Compound & Symmetry & Theory & Energy width ΔE of the hyperbolic window [eV] & Absorptive part ε$_{2}$ of the interband dielectric function averaged from 800 to 2500 nm \\
\hline
Mg$_{4}$Ag$_{4}$Zn$_{3}$ & I4/mmm & DFT (r2SCAN) & 0.00 & 33 \\